DFT results

* inverse perovskite Ba3GeO [Pnma, no. 62]: DFT-r2SCAN total spin moment 0.00 μB/formula unit
* TiMn2Ga [Fm-3m]: r²SCAN+rVV10 (remark: doubtful) net magnetic moment 4.69 μB per formula unit
* TiRhAs [Pnma, no. 62]: DFT-r2SCAN magnetic moment 0.00 μB per formula unit
* Ti6Sn2P [P-62m, no. 189]: DFT-r2SCAN net moment 0.00 μB/formula unit